DFT results

According to r²SCAN, LaNaS4Si (P21) has an energy separation between the two highest valence bands of 0.04 eV.
According to r²SCAN, O4PtSn (I41md) (for T = 300 K) has a lattice thermal conductivity κL of 19 W m⁻¹ K⁻¹, a lattice thermal conductivity κl in the absence of isotopic disorder of 20 W m⁻¹ K⁻¹, a lattice thermal conductivity at a grain size of 100 nm of 12 W m⁻¹ K⁻¹, a phonon thermal diffusivity of 7.4 mm²/s, a CV/V of 2.61 MJ/(m³ K) and an anharmonic phonon linewidth as a percentage of phonon frequency (weighted by heat capacity) of 0.84.
According to PBEsol, CuAu-ordered Ga0.5Al0.5N has a minimum optical phonon frequency ω_min at the Γ point (imaginary modes negative) of 251.5 cm^-1, an average κL at room temperature of 135.6 W m⁻¹ K⁻¹, a basal-plane (⊥ c) lattice thermal conductivity at room temperature of 148.2 W m⁻¹ K⁻¹ and a lattice thermal conductivity (κxx + κyy + κzz)/3 at room temperature with one isotope per element of 144.5 W m⁻¹ K⁻¹.
According to r2SCAN+rVV10, ZrSi2 (010)/Cu2CdSnS4 (001) has a d_min (film–substrate) of 2.44 angstrom and a dipole potential step across the interface of -1.34 eV.